Simulation summary

Formula & Space group & Method & Remark & Result \\
\hline
In$_{2}$Te$_{2}$Se & I4$_{1}$md & HSE06 with spin–orbit coupling & - & intrinsic σ/τ at 900 K 0.00010 ×10¹⁸ per Ω m s \\
ScSb$_{3}$S$_{6}$ & P2$_{1}$/m & HSE06 with spin–orbit coupling & - & intrinsic σ/τ along the most conductive axis at 900 K 0.0018 ×10¹⁸ per Ω m s; electrical conductivity divided by relaxation time (undoped, second-best conducting axis, 900 K) 0.0017 ×10¹⁸ per Ω m s; intrinsic conductivity per relaxation time σ/τ at 900 K along the least conductive axis 0.00055 ×10¹⁸ per Ω m s \\
Cu3AsSeS3 & Cm & r2SCAN with spin–orbit coupling & The undoped crystal's own electrons and holes change the coefficient by 10 μV/K or more up to 10²⁰ per cm³ at 300 K, up to 10²¹ at 600 K and up to 10²¹ at 900 K, and the second set's often at heavier doping and lower temperature too. Those values hang on the overlap, and on giving electrons and holes the same relaxation time. r2SCAN can close a real gap. HSE06 gives these bands a gap of 0.39 eV & intrinsic σ/τ along the most conductive axis at 300 K 14 ×10¹⁸ per Ω m s; intrinsic σ/τ along the most conductive axis at 600 K 19 ×10¹⁸ per Ω m s; intrinsic σ/τ along the most conductive axis at 900 K 27 ×10¹⁸ per Ω m s; electrical conductivity divided by relaxation time (undoped, second-best conducting axis, 300 K) 13 ×10¹⁸ per Ω m s; electrical conductivity divided by relaxation time (undoped, second-best conducting axis, 600 K) 19 ×10¹⁸ per Ω m s; electrical conductivity divided by relaxation time (undoped, second-best conducting axis, 900 K) 26 ×10¹⁸ per Ω m s \\
Zr$_{3}$Pt$_{4}$Sb$_{4}$ & I-42m & HSE06 with spin–orbit coupling & - & intrinsic σ/τ at 600 K 1.4e-05 ×10¹⁸ per Ω m s; intrinsic σ/τ at 900 K 0.0023 ×10¹⁸ per Ω m s \\
Ag$_{3}$PO$_{4}$ (trisilver phosphate) & I-42m & r2SCAN with spin–orbit coupling & The undoped crystal's own electrons and holes change the coefficient by 10 μV/K or more up to 10¹⁹ per cm³ at 600 K and up to 10²⁰ at 900 K, and the second set's often at heavier doping and lower temperature too. Those values, of which some even have their sign reversed, hang on the gap, and on giving electrons and holes the same relaxation time. r2SCAN usually makes a gap too narrow. HSE06 gives these bands a gap of 1.64 eV & intrinsic a-axis conductivity normalised by the relaxation time τ at 300 K 0.00089 ×10¹⁸ per Ω m s; intrinsic a-axis conductivity normalised by the relaxation time τ at 600 K 0.15 ×10¹⁸ per Ω m s; intrinsic a-axis conductivity normalised by the relaxation time τ at 900 K 1.0 ×10¹⁸ per Ω m s; relaxation-time-normalized electrical conductivity of the undoped crystal parallel to the c axis at 300 K 0.00068 ×10¹⁸ per Ω m s; relaxation-time-normalized electrical conductivity of the undoped crystal parallel to the c axis at 600 K 0.11 ×10¹⁸ per Ω m s; relaxation-time-normalized electrical conductivity of the undoped crystal parallel to the c axis at 900 K 0.78 ×10¹⁸ per Ω m s \\
LiSr2Ge3 & Fmmm & HSE06 with spin–orbit coupling & - & intrinsic σ/τ at 300 K 47 ×10¹⁸ per Ω m s; intrinsic σ/τ at 600 K 48 ×10¹⁸ per Ω m s; intrinsic σ/τ at 900 K 50 ×10¹⁸ per Ω m s \\
Na2AuBi & Cmcm & HSE06 with spin–orbit coupling & - & relaxation-time-normalized electrical conductivity of the undoped crystal parallel to the c axis at 300 K 0.0056 ×10¹⁸ per Ω m s; relaxation-time-normalized electrical conductivity of the undoped crystal parallel to the c axis at 600 K 0.61 ×10¹⁸ per Ω m s; relaxation-time-normalized electrical conductivity of the undoped crystal parallel to the c axis at 900 K 3.6 ×10¹⁸ per Ω m s \\
AgInSeS & Cc & r2SCAN with spin–orbit coupling & The undoped crystal's own electrons and holes change the coefficient by 10 μV/K or more up to 10¹⁹ per cm³ at 900 K, and the second set's often at heavier doping and lower temperature too. Those values, of which some even have their sign reversed, hang on the gap, and on giving electrons and holes the same relaxation time. r2SCAN usually makes a gap too narrow. HSE06 gives these bands a gap of 1.22 eV & intrinsic σ/τ at 600 K 0.0071 ×10¹⁸ per Ω m s; intrinsic σ/τ at 900 K 0.12 ×10¹⁸ per Ω m s \\
ordered InAs$_{0.75}$P$_{0.25}$ & P-43m & r2SCAN with spin–orbit coupling & The undoped crystal's own electrons and holes change the coefficient by 10 μV/K or more up to 10¹⁸ per cm³ at 600 K and up to 10¹⁹ at 900 K, and the second set's often at heavier doping and lower temperature too. Those values, of which some even have their sign reversed, hang on the gap, and on giving electrons and holes the same relaxation time. r2SCAN usually makes a gap too narrow. HSE06 gives these bands a gap of 0.57 eV & intrinsic σ/τ at 300 K 0.0048 ×10¹⁸ per Ω m s; intrinsic σ/τ at 600 K 0.18 ×10¹⁸ per Ω m s; intrinsic σ/τ at 900 K 0.71 ×10¹⁸ per Ω m s \\
SrMgSi & Pnma & r2SCAN with spin–orbit coupling & The undoped crystal's own electrons and holes change the coefficient by 10 μV/K or more up to 10¹⁸ per cm³ at 300 K, up to 10¹⁹ at 600 K and up to 10²⁰ at 900 K, and the second set's often at heavier doping and lower temperature too. Those values, of which some even have their sign reversed, hang on the gap, and on giving electrons and holes the same relaxation time. r2SCAN usually makes a gap too narrow. HSE06 gives these bands a gap of 0.35 eV & relaxation-time-normalized electrical conductivity of the undoped crystal parallel to the c axis at 300 K 0.011 ×10¹⁸ per Ω m s; relaxation-time-normalized electrical conductivity of the undoped crystal parallel to the c axis at 600 K 0.34 ×10¹⁸ per Ω m s; relaxation-time-normalized electrical conductivity of the undoped crystal parallel to the c axis at 900 K 1.6 ×10¹⁸ per Ω m s \\
YNbPd2Sn2 & Pmn21 & r2SCAN with spin–orbit coupling & The undoped crystal's own electrons and holes change the coefficient by 10 μV/K or more up to 10¹⁹ per cm³ at 600 K and up to 10²⁰ at 900 K, and the second set's often at heavier doping and lower temperature too. Those values, of which some even have their sign reversed, hang on the gap, and on giving electrons and holes the same relaxation time. HSE06 gives these bands a gap of 0.54 eV & relaxation-time-normalized electrical conductivity of the undoped crystal parallel to the c axis at 300 K 0.00079 ×10¹⁸ per Ω m s; relaxation-time-normalized electrical conductivity of the undoped crystal parallel to the c axis at 600 K 0.15 ×10¹⁸ per Ω m s; relaxation-time-normalized electrical conductivity of the undoped crystal parallel to the c axis at 900 K 1.2 ×10¹⁸ per Ω m s \\
sulvanite copper niobium selenide & - & r2SCAN with spin–orbit coupling & - & intrinsic σ/τ at 900 K 0.0011 ×10¹⁸ per Ω m s \\